First-principles data

## monoclinic HgOsCl₆ in #15, 189Os Mössbauer spectrum
r2SCAN+rVV10 results
isomer shift δ at the Os site referred to the iridium-189 source: 0.80 mm/s

## trigonal TlCrOsO₆ in #149, 189Os Mössbauer spectrum
DFT-r2SCAN results
isomer shift δ at the Os site referred to the iridium-189 source: -0.79 mm/s

## cubic Fr₂OsBr₆ in #225, 189Os Mössbauer spectrum
r2SCAN+rVV10 results
isomer shift δ at the Os site referred to the iridium-189 source: 1.05 mm/s